Simulation summary

Na₂Y₃AgSe₆ [C2/m, monoclinic] / r²SCAN+rVV10 / energy above hull (E_hull) 17 meV per atom / crystal binding energy relative to isolated atoms 4.68 eV per atom / calculated density 5.03 g/cm³
ordered Sr₀.₅Ca₀.₅Br₂ [P2/m, monoclinic] / r²SCAN+rVV10 / energy above hull (E_hull) 39 meV per atom / crystal binding energy relative to isolated atoms 4.00 eV per atom / calculated density 3.60 g/cm³
Hg2PuCl8 [P-1] / r²SCAN+rVV10 / energy above hull (E_hull) 48 meV per atom / crystal binding energy relative to isolated atoms 2.82 eV per atom / calculated density 5.11 g/cm³ / formation energy per atom including spin-orbit coupling -1.395 eV per atom
MgSnTe₂ [P3m1, trigonal] / r²SCAN+rVV10 / energy above hull (E_hull) 62 meV per atom / crystal binding energy relative to isolated atoms 3.17 eV per atom / calculated density 4.90 g/cm³ / formation energy per atom including spin-orbit coupling -0.583 eV per atom